| formula | symmetry | theory | unit cell volume (Z = 2) [Å³] |
|---|---|---|---|
| monoclinic Sr-La-Ag-Zn compound SrLa3Ag2Zn2 | Cm | DFT-HSE06 | 463.6 |